First-principles data

[SevenNet-0 (machine-learned potential)] Fe2PtGa3 in #123: lowest optical phonon at the zone centre (negative if imaginary) = 60.76 cm⁻¹
[r²SCAN shifted to the HSE06 gap] CuMg2O3 in #12: refractive index at long wavelengths = 1.99, electronic permittivity = 3.97, refractive index at 589 nm = 2.08, birefringence at long wavelengths = 0.524, birefringence at 589 nm = 0.677, Abbe number = 13
[r²SCAN+rVV10] KFePuS3 in #11: band centre from the valence band top (filled shells, Pu 5f) = -0.96 eV, electrons per atom (filled shells, S 3p) = 4.7, band centre from the valence band top (filled shells, S 3p) = -3.34 eV
[r²SCAN] CuNiCoS4 in Imma: bulk modulus = 119 GPa